Simulation summary

Calculations on HfS8SnZr2 in Cm with PET-OMat-S+D3(BJ) (machine-learned potential) yield a unit cell volume (24 atoms) of 529.7 Å³. Calculations on Na8OSe3 in Pm-3m with PET-OMAD-S (machine-learned potential) yield a unit cell volume (Z = 1) of 273.4 Å³. With DFT-r2SCAN, we obtain for HfSn4Ta3 in Fmmm a cell volume V of 1333 Å³, a number of atoms in the cell of 64 and a volume per atom of 20.83 Å³. With DFT-HSE06, we obtain for MnNb3 in Cmmm a cell volume (8 atoms) of 128.4 Å³.